DFT results

## WPt2Cu in Pmmm
HSE06 hybrid DFT results
bulk modulus B$_{0}$: 266 GPa

## ScTi in No. 57
r2SCAN meta-GGA results
avg. Bader charge (Sc): 0.98 e
avg. Bader charge (Ti): -0.98 e

## CdPb$_{2}$S$_{2}$Se$_{2}$Sn in No. 10, 2 + 2 superlattice
r2SCAN meta-GGA results
volume per atom: 25.8 Å3/atom

## HfSi$_{2}$ (010) [Cmcm] deposited on SrY$_{2}$O$_{4}$ (001) [Pnma]
r2SCAN+rVV10 results
closest atomic contact across the interface: 1.73 Å
interface dipole: 1.70 eV

## Ca$_{3}$N$_{6}$SnZr$_{2}$ in No. 12
r2SCAN meta-GGA results
C46: -6.4 GPa

## Ag$_{2}$AlBS$_{4}$ in No. 82
r2SCAN meta-GGA results
C16: -0.2 GPa

## NbIr (101) [P4/mmm] deposited on SnSe (100) [Pnma]
r2SCAN+rVV10 results
closest atomic contact across the interface: 2.64 Å
interface dipole: 0.47 eV

## O$_{6}$VY$_{3}$ in No. 206
r2SCAN+U results
E$_{f}$: -3.53 eV per atom